Computed values

We ran r2SCAN+rVV10 on an Yb3Si5(10-10) [P-62m]/CdBr2(0001) [P6_3mc] [4H polytype] stack (remark: this method failed a lab check: work of separation) and found that its ideal work of separation is 0.36 J m⁻².
We ran r2SCAN+rVV10 on a MgTi2O5(001) [Cmcm]/SrTiO3(100) [Pm-3m] stack and found that its ideal work of separation is 1.19 J m⁻², its smallest cross-interface atomic separation is 1.95 angstrom and its interface dipole (ID) is -1.39 eV.
We ran r2SCAN+rVV10 on a ZrO2(100) [P4_2/nmc]/GaN(11-20) [P6_3mc] stack and found that its ideal work of separation is 1.46 J m⁻², its smallest cross-interface atomic separation is 1.90 angstrom and its interface dipole (ID) is -1.67 eV.
When a KTaO3(100) [Pm-3m]/BaSnO3(100) [Pm-3m] stack is calculated with r2SCAN+rVV10, the ideal work of separation is 1.22 J m⁻², the smallest cross-interface atomic separation is 2.06 angstrom and the interface dipole (ID) is -2.23 eV.
We ran r2SCAN+rVV10 on I4/mmm In(101) on I41/amd ScPO4(100) (remark: this method failed a lab check: work of separation) and found that its ideal work of separation is 0.41 J m⁻².
When a CuZn(110)/ZrN(001) stack is calculated with r2SCAN+rVV10, the ideal work of separation is 2.23 J m⁻², the W_ad (capped at 2γ_metal) is 2.23 J m⁻², the contact angle is 68 ° and the interfacial spacing d is 2.45 angstrom.
When I4/mmm Y2BiO2(103) on P63/mmc Ti2AlN(0001) is calculated with r2SCAN+rVV10, the ideal work of separation is 2.57 J m⁻², the smallest cross-interface atomic separation is 2.08 angstrom and the ΔΦ (Y2BiO2 relative to Ti2AlN) is -1.24 eV.
When an InGaSb2(001) [P-4m2] [zincblende (100)]/Ag3PO4(100) [P-43n] stack is calculated with r2SCAN+rVV10, the ideal work of separation is 1.40 J m⁻² and the smallest cross-interface atomic separation is 2.02 angstrom.